DFT results

According to r2SCAN, EuPtTlSn in #36 has a conventional cell volume (16 atoms) of 389.1 Å³.

According to r2SCAN, orthorhombic TiNiSi in Pnma has a conventional cell volume (Z = 4) of 155.5 Å³.

At the PET-OMat-S (machine-learned potential) level, fluorite-type AuIn₂ shows a conventional cell volume of 293.6 Å³ and a number of atoms in the cell of 12.

At the PET-OMAD-S (machine-learned potential) level, ZrTiCu in #74 shows a conventional cell volume (12 atoms) of 199.0 Å³ and a volume per atom of 16.58 Å³.